PET-OMat-S (machine-learned potential) gives hcp Co (P63/mmc, no. 194) (remark: without LO-TO splitting) a highest-frequency Γ mode without LO–TO splitting of 264 1/cm.
r2SCAN gives NaLiPuO3 (P21/m, no. 11) a plutonium site moment of 3.45 μ_B.
r²SCAN+U predicts that MnSnSb2O8 (Cmmm) (at 600 K) has a median free path ℓ of the phonons that carry heat of 30 nm, a v_median of heat-carrying phonons of 3.7 km/s and a median lifetime of heat-carrying phonons of 8.1 ps.
r²SCAN+U predicts that RbU3O9 (Cmmm, no. 65) has a per-atom electron population of the occupied O(2p) states of 4.5 and a normalized first moment of the occupied O 2p projected density of states about the VBM of -2.93 eV.
r2SCAN predicts that TiNb5C5 (C2/m) has a calculated energy band gap of 0.0 eV.
r2SCAN predicts that RhPd3 (Pm-3m) has a rhodium site moment of 1.20 μ_B and a palladium site moment of 0.46 μ_B.
HSE06 gives CaBiF5 (P21/c) a calculated energy band gap of 6.0 eV.
r2SCAN predicts that MnIrS3 (R-3, no. 148) (T = 600 K) (remark: metallic, and in good metals electrons carry most of the heat; the lattice part leaves out scattering by electrons, so may be too high) has a single-grain lattice thermal conductivity κl (a axis, 100 nm grain) of 2.5 W/(m K), a single-grain lattice thermal conductivity κl (b axis, 100 nm grain) of 2.5 W/(m K) and a c-axis lattice thermal conductivity of a single 100 nm grain of 1.5 W/(m K).
r2SCAN gives Mg2Co3P (P63/mmc, no. 194) a magnetic moment per atom of 0.0 μ_B/atom.
r2SCAN predicts that Sc3IrPd2Al3 (P-62m, no. 189) has a ħω_p (intraband, unscreened) of 3.30 eV, a smallest eigenvalue of the unscreened plasma frequency tensor of 2.66 eV, a lowest plasmon excitation energy of 14.02 eV, a −Re(ε)/Im(ε) at a wavelength of 633 nm of 0.13, a solar energy absorption of an opaque layer of 42 % and a visible light transmittance of a 10 nm film of 33 %.
r²SCAN+rVV10 gives amorphous (Al2O3)0.276(SiO2)0.507(La2O3)0.216 (remark: a learned potential made the glass) a specific mass of 4.06 g/cm3.
PET-OMat-S (machine-learned potential) predicts that La2IrAg (R3m, no. 160) has a frequency of the lowest Γ-point optical mode (negative values denote imaginary frequencies) of 66.32 1/cm.
r2SCAN gives Na3Cd2IrO6 (C2/m, no. 12) a plasma energy ħω_p of 0.48 eV, an rms Fermi velocity ⟨v_F²⟩^(1/2) of 1.59 ×10⁵ m/s, a ρ0λ product of 372 ×10⁻¹⁶ Ω m², a smallest principal plasma frequency of 0.02 eV, a maximum plasma frequency of 0.75 eV and a product of bulk resistivity and mean free path (ρ0λ) along the optimal axis of 163 ×10⁻¹⁶ Ω m².
r²SCAN+SOC gives HfCoAs (Pnma, no. 62) (remark: The undoped crystal's own electrons and holes change the coefficient by 10 μV/K or more up to 10²¹ per cm³ at 300 K, up to 10²¹ at 600 K and up to 10²¹ at 900 K, and the second set's often at heavier doping and lower temperature too. Those values, of which some even have their sign reversed, hang on the overlap, and on giving electrons and holes the same relaxation time. r2SCAN can close a real gap. HSE06 gives these bands no gap) an undoped thermopower at 300 K with ∇T along a of 29 μV/K, an undoped thermopower at 600 K with ∇T along a of 20 μV/K, an undoped thermopower at 900 K with ∇T along a of -1 μV/K, a Seebeck coefficient along b at zero doping and T = 300 K of -29 μV/K, a Seebeck coefficient along b at zero doping and T = 600 K of -42 μV/K and a Seebeck coefficient along b at zero doping and T = 900 K of -37 μV/K.
r²SCAN+U and HSE06 gives NiInF6 (P-1) a position of the strongest infrared absorption band of 583 1/cm, an intensity of the strongest IR band of 547 km/mol, a total infrared intensity of 2079 km/mol and a highest polar longitudinal optical phonon frequency of 674 1/cm.
r2SCAN predicts that borohydride sodalite (Na4Al3Si3O12(BH4)) has a H–B nearest-neighbor distance of 1.22 angstrom, a Si–O nearest-neighbor distance of 1.62 angstrom, an Al–O nearest-neighbor distance of 1.74 angstrom and a Na–O nearest-neighbor distance of 2.33 angstrom.
r²SCAN+rVV10 with HSE06 band edges gives a BaTe3(001)/Co3O4(100) stack a VBO (film − the substrate) of 0.67 eV and a CBO (film − the substrate) of -1.15 eV.
r2SCAN gives CaTi2SnO6 (Amm2, no. 38) (T = 600 K) a κL of 3.0 W/(m K), an isotope-pure lattice thermal conductivity (LTC) of 3.0 W/(m K), a lattice thermal conductivity at a grain size of 100 nm of 2.7 W/(m K), a thermal diffusivity α (lattice only) of 1.0 mm²/s, an isochoric heat capacity per unit volume of 3.00 MJ/(m³ K) and a heat-capacity-weighted anharmonic linewidth (% of frequency) of 5.7.
r2SCAN gives Na2MnInS4 (P2/m, no. 10) a formation energy from the elements of -1.1 eV per atom.
PBEsol predicts that Al2Rh (Pmmm, no. 47) has a calculated energy band gap of 0.0 eV.
r²SCAN+U and HSE06 gives Sr2Ni(PO4)2 (P21/c, no. 14) a position of the strongest infrared absorption band of 1023 1/cm, an intensity of the strongest IR band of 730 km/mol, a total infrared intensity of 7467 km/mol and a highest polar longitudinal optical phonon frequency of 1158 1/cm.
PBEsol gives Pb2Mg2S3Se (R3m, no. 160) a cell volume per atom of 22 Å³/atom.
HSE06 gives YTiVIr2 (I-4m2, no. 119) (at the lattice parameters of YTiNbIr2) a calculated energy band gap of 0.0 eV.
r²SCAN+rVV10 gives C10H12Cl2CuO6 (C2/c, no. 15) a magnetic moment per atom of 0.0 μ_B/atom.
r²SCAN+SOC predicts that electrons in rock-salt LaP (Fm-3m) (remark: The undoped crystal's own electrons and holes change the coefficient by 10 μV/K or more up to 10¹⁹ per cm³ at 300 K, up to 10¹⁹ at 600 K and up to 10²⁰ at 900 K, and the second set's often at heavier doping and lower temperature too. Those values hang on the gap, and on giving electrons and holes the same relaxation time. r2SCAN usually makes a gap too narrow. HSE06 gives these bands a gap of 0.07 eV) has a Seebeck coefficient at 300 K and a carrier concentration of 1e+18 cm⁻³ of -130 μV/K, a Seebeck coefficient at 300 K and a carrier concentration of 1e+19 cm⁻³ of -172 μV/K, a Seebeck coefficient at 300 K and a carrier concentration of 1e+20 cm⁻³ of -70 μV/K and a Seebeck coefficient at 300 K and a carrier concentration of 1e+21 cm⁻³ of -22 μV/K.
HSE06 gives C10H8CaCuO11 (C2/c, no. 15) a magnitude of the largest Cu magnetic moment within atomic spheres of 0.78 μ_B.
r²SCAN+rVV10 predicts that Cs3TbEr2Se6 (C2/m) has an effective hole mass parallel to b of 0.54 m_e, an effective mass of holes in the a direction of 0.54 m_e and an out-of-plane hole effective mass (⊥ ab) of 4.0 m_e.
r²SCAN+U gives PbCu2WO6 (Pbca, no. 61) a volumetric mass density of 7.24 g/cm3 and a decomposition energy ΔEd (compound minus competing phases) of 78 meV/atom.
optB88-vdW predicts that Ba2SiSe5 (Cm, no. 8) has a harmonic average of the effective mass of holes over crystal directions of 0.734 m_e.
PBEsol predicts that CuV2O6 (P-1, no. 2) has a formation energy from the elements of -2.0 eV per atom.
r2SCAN gives MgPd2Zn10 (Fmmm) a formation energy from the elements of -0.2 eV per atom.
r2SCAN gives Ca2Ni3CuGa4 (P-4m2, no. 115) a mean atoms-in-molecules (AIM) charge on Ca of 1.41 e, a mean atoms-in-molecules (AIM) charge on Ni of -0.66 e, a mean atoms-in-molecules (AIM) charge on Cu of -0.40 e and a mean atoms-in-molecules (AIM) charge on Ga of -0.11 e.